| Formula | Symmetry | Case | Theory | Remark | Result |
|---|---|---|---|---|---|
| Mg4HgSe4Te | No. 44 | - | PET-OMAD-S (machine-learned potential) | - | lowest optical phonon frequency at Γ (imaginary shown as negative) 23.01 cm⁻¹ |
| MnMg3O4 | No. 47 | - | r²SCAN+U | - | energy offset ΔE to the next same-spin valence band 0.01 eV |
| AlRbO2 | No. 227 | - | r²SCAN | has imaginary modes | high-frequency dielectric constant ε_∞ 2.66; n 1.63; refractive index anisotropy (Δn) 0.000; electronic zero-frequency reflectivity R(0) 0.058; electronic polarizability 5.49 Å³ per formula unit; maximum polar-mode LO frequency ω_LO 995 cm⁻¹ |
| CuPd2Pt | No. 123 | - | HSE | - | bulk modulus B_0 188 GPa |
| Y13Gd3O24 | No. 1 | - | r²SCAN | - | theoretical direct gap E_g^dir 4.46 eV |
| C26H38CuN4O8 | No. 1 | - | r²SCAN+rVV10 | - | elastic stiffness constant C44 4.0 GPa; elastic stiffness constant C55 4.5 GPa; elastic stiffness constant C66 5.7 GPa; elastic stiffness constant C14 -1.3 GPa; elastic stiffness constant C15 0.0 GPa; elastic stiffness constant C16 -0.2 GPa |
| Mn3Sb | No. 194 | - | r²SCAN | - | volumetric mass density 7.20 g/cm³; energy above the lowest-energy combination of other phases 101 meV/atom; crystal binding energy relative to isolated atoms 3.09 eV atom⁻¹; electronic density of states at the Fermi level N(E_F) 0.69 per eV per atom |
| melt-quenched amorphous (Ga2O3)0.204(GeO2)0.408(In2O3)0.204(ZnO)0.183 | - | - | r²SCAN+rVV10 | a learned potential made the glass; this method failed its lab check; its conductivities tend to be low | Allen–Feldman thermal conductivity κ_AF at T = 100 K 0.411 W/mK; Allen–Feldman thermal conductivity κ_AF at T = 150 K 0.533 W/mK; Allen–Feldman thermal conductivity κ_AF at T = 200 K 0.612 W/mK; Allen–Feldman thermal conductivity κ_AF at T = 250 K 0.667 W/mK; Allen–Feldman thermal conductivity κ_AF at T = 400 K 0.753 W/mK; Allen–Feldman thermal conductivity κ_AF at T = 500 K 0.780 W/mK |
| C2H8INS | P21/c | - | r²SCAN+rVV10 | - | E_above_hull 73 meV/atom; crystal binding energy relative to isolated atoms 3.60 eV atom⁻¹; volumetric mass density 2.21 g/cm³; ΔH_f (incl. SOC) -0.254 eV atom⁻¹ |
| Y4O4Se3 | No. 38 | - | r²SCAN | - | maximum phonon frequency 590 cm⁻¹; frequency of the highest longitudinal optical (LO) mode at the Γ point 553 cm⁻¹ |
| RuCoMnSb | No. 216 | - | r²SCAN | - | g(E_F) 0.32 per eV per atom |
| Fm-3m ZrC(100) on F-43m CdSe(110) | - | - | r²SCAN+rVV10 with HSE06 band edges | this method failed a lab check: a barrier's change between two metals on one substrate | φ_Bn 0.27 eV; φ_Bp 1.12 eV |
| V2TlNaCl8 | No. 148 | - | r²SCAN+U+rVV10 | - | in-plane (ab) electron effective mass 9.2 m₀; electron m* (∥ c) 9.4 m₀ |
| diamond-cubic Ge | No. 227 | substitutional Al adjacent to the H interstitial (Al_Ge–H_i) | HSE | - | net magnetic moment of the defect with charge 0 0 Bohr magnetons |
| Ta2SrSb2O9 | No. 139 | - | HSE | - | theoretical band gap E_g 2.93 eV |
| NbK3Se4 | No. 217 | - | r²SCAN-L | - | reciprocal of the direction-averaged inverse hole effective mass 1.083 m₀ |
| GeSi2C2Sn | No. 119 | - | HISS | doubtful | theoretical band gap E_g 0.32 eV |
| MgCrFe2B4 | Pmmm | - | r²SCAN | - | bulk modulus B_0 163 GPa |
| PtSr2SbO6 | No. 12 | - | r²SCAN | - | K/μ 2.54; longitudinal elastic wave velocity (v_l) 5.17 km/s; S-wave velocity V_S 2.63 km/s; Debye sound velocity v_D 2.95 km/s; T_Debye 363 K; theoretical minimum κ_L 0.99 W/mK |
| HgCoPuO6 | P-31c | - | r²SCAN+U shifted to the HSE06 gap | - | static index of refraction (electronic only) 2.58; high-frequency dielectric constant ε_∞ 6.64; n at 589 nm 2.90; zero-frequency electronic birefringence Δn(0) 0.226; birefringence (λ = 589 nm) 0.286; threshold energy for direct absorption of 1 per micrometer 2.22 eV |
| GeFBr | No. 31 | - | rVV10 | - | lowest optical phonon frequency at Γ (imaginary shown as negative) 28.00 cm⁻¹ |
| Zn2P2S6 | No. 12 | at 300 kelvin | r²SCAN+rVV10 | - | median mean free path of heat carriers 35 nm; thermal-conductivity-weighted median phonon group velocity 2.8 km/s; median τ_ph (heat carriers) 8.6 ps |
| SnSi4 | C2/m | on the lattice of GeSi4 | r²SCAN | - | average nearest-neighbour interatomic distance 2.322 Å; mean distance between the tin site and the 4 closest atoms 2.500 Å |
| NdPrF6 | No. 5 | - | HSE | 4f levels left out | theoretical direct gap E_g^dir 9.99 eV |
| Na2P2S6 | No. 11 | - | HSE | - | high-frequency dielectric constant ε_∞ 3.79; n 1.95; refractive index anisotropy (Δn) 0.262; electronic zero-frequency reflectivity R(0) 0.103; electronic polarizability 27.7 Å³ per formula unit |
| RbCeHgTe3 | Cmcm | - | r²SCAN+rVV10 | - | rubidium electric field gradient (V_zz) 0.51 ×10²¹ V/m²; unsigned quadrupole coupling constant (QCC) of Rb 1.63 MHz; highest-frequency Rb NQR line 0.820 MHz |
| Mg2Zn3SeS4 | I-4m2 | Mg on Zn's site, site 4e at 0 0 0.41, in the growth that favours it most | r²SCAN with HSE06 band edges | - | formation energy at the VBM for charge state +2 0.81 eV; formation energy at the VBM for charge state 0 0.02 eV |
| HfSi2O6 | No. 15 | at 600 kelvin | r²SCAN | - | κ_L along a in a single 100 nm grain 3.2 W/mK; lattice thermal conductivity along the b axis within a single 100 nm grain 3.2 W/mK; c-axis κ_ph within one 100 nm crystallite 5.7 W/mK |
| ZnRhCrTi | No. 216 | - | r²SCAN | - | magnetization M 0.75 μB per atom |
| BaN6 | No. 11 | H interstitial (H_i) | r²SCAN with HSE06 band edges | - | number of singly occupied orbitals in the +1 charge state 0.00; number of singly occupied orbitals in the 0 charge state 1; number of singly occupied orbitals in the -1 charge state 0.00 |
| CuMnZr2 | No. 123 | - | GGA-PBEsol | - | density of electronic states g(E) within roughly 0.4 eV on either side of the Fermi level 0.910 states/eV per atom |
| Ca3GeCl8 | No. 166 | - | r²SCAN+rVV10 | - | electron DOS mass m_de 1.3 m₀; effective density of states for electrons at T = 300 K 3.7e+19 cm^-3; CB1–CB2 separation 0.73 eV; effective mass (holes) 2.3 m₀; effective hole mass for density of states calculations 8.3 m₀; VB effective density of states at 300 K 6e+20 cm^-3 |